DFT results

r²SCAN gives Au2 Bi1 Ga1 (Pmmn, orthorhombic) a states at the Fermi level of 0.36 per eV per atom.
r²SCAN gives In1 N1 Zr2 (R3̄m, rhombohedral) a states at the Fermi level of 0.42 per eV per atom.
r²SCAN gives Al1 In3 Y4 (P4/mmm, tetragonal) a states at the Fermi level of 0.42 per eV per atom.
r²SCAN gives HfMn3Rh4 (Im-3m) a states at the Fermi level of 0.49 per eV per atom.